DFT results

- MnCoSb (Fm-3m): r2SCAN+SOC orbital contribution to the Co magnetic moment with spins oriented along the a axis 0.028 μB
- RbCoRuF6 (P-1, triclinic): r2SCAN+U magnetisation μ_0M 0.083 T